| Formula | Space group | System | Method | Isomer shift against Ir metal (Ir) [mm/s] |
|---|---|---|---|---|
| V-W-Rh-Ir compound VWRhIr | I$\bar{4}$m2 | 193Ir Mössbauer spectrum | r2SCAN meta-GGA | 1.34 |
| Cr2CoIr | I4/mmm | 193Ir Mössbauer spectrum | r2SCAN meta-GGA | 1.41 |